According to TPSS, tetragonal NbO6RuSr2 [I4/m] has a magnetic moment of 1.01 μB per formula unit.
At the DFT-HSE06 level, cubic Mn4P [Pm-3m] (remark: not the ground state) shows a magnetic moment of 15.33 μB per formula unit.
According to DFT-r2SCAN, tetragonal Ni2P2Tm [I4/mmm] (remark: 4f moments left out) has a magnetic moment of 0.00 μB per formula unit.
At the r²SCAN+rVV10 level, rhombohedral InLa3S6 [R-3] shows a magnetic moment of 0.00 μB per formula unit.
At the DFT-PBEsol level, tetragonal Co3Fe7Ni3Pd [P4mm] (remark: another spin order may be lower) shows a magnetic moment of 25.52 μB per formula unit.
According to DFT-r2SCAN, tetragonal HgO8TeV2 [P-4] has a magnetic moment of 0.00 μB per formula unit.
At the DFT-r2SCAN level, Y3NF6 [Fd-3m] shows a magnetic moment of 0.00 μB per formula unit.
According to DFT-PBEsol, ZrNiAl-type AgErSn (remark: other calculations of this phase find no net moment) has a magnetic moment of 2.56 μB per formula unit.
At the DFT-r2SCAN level, cubic BPt6Sc2 [Fm-3m] shows a magnetic moment of 0.00 μB per formula unit.
At the DFT-r2SCAN level, orthorhombic Na3OS3V [Cmc21] shows a magnetic moment of 0.00 μB per formula unit.
At the r²SCAN+rVV10 level, hexagonal Ba2Si3Zn [P-6m2] shows a magnetic moment of 0.00 μB per formula unit.
According to DFT-HSE06, CoO2 [I4/m] has a magnetic moment of 0.00 μB per formula unit.
At the DFT-r2SCAN level, orthorhombic dicobalt nitride [Cmmm] shows a magnetic moment of 0.00 μB per formula unit.
At the DFT-r2SCAN level, orthorhombic BaCoS3U [Cmcm] shows a magnetic moment of 1.00 μB per formula unit.
According to rVV10, monoclinic Cl6MgV2 [C2/m] (remark: not the ground state) has a magnetic moment of 6.00 μB per formula unit.
At the RPBE level, FeGe2 [I4/mcm] (remark: in its own antiferromagnetic order) shows a magnetic moment of 0.00 μB per formula unit.